{"compound": "BeGeP2", "space_group": "P3m1", "method": "PET-OMAD-S (machine-learned potential)", "volume of the unit cell [Å³]": 69.21, "number of atoms in the cell": 4}
{"compound": "ScZr", "space_group": "P-6m2", "method": "DFT (r2SCAN)", "volume of the unit cell [Å³]": 47.92, "number of formula units Z": 1}
{"compound": "Hg4S3Te", "space_group": "P3m1", "method": "Stillinger-Weber (force field)", "volume of the unit cell [Å³]": 215.4, "number of formula units Z": 1}
{"compound": "Ge5Se4S", "space_group": "Cm", "method": "r²SCAN+rVV10", "volume of the unit cell [Å³]": 450.8, "number of formula units Z": 2, "volume per atom [Å³]": 22.54}
{"compound": "Rb2AgHg2Cl8", "space_group": "C2/m", "method": "r²SCAN+rVV10", "volume of the unit cell (Z = 2) [Å³]": 705.9}
{"compound": "NiAu6Cu5", "space_group": "Immm", "method": "PET-OMat-S (machine-learned potential)", "volume of the unit cell (Z = 2) [Å³]": 354.5}
{"compound": "lanthanum hexaboride", "space_group": "Pm-3m", "method": "DFT (PBEsol)", "volume of the unit cell (7 atoms) [Å³]": 70.49}
{"compound": "Ca4ZnO5", "space_group": "I4", "method": "rigid-ion Morse (force field)", "volume of the unit cell (20 atoms) [Å³]": 256.9}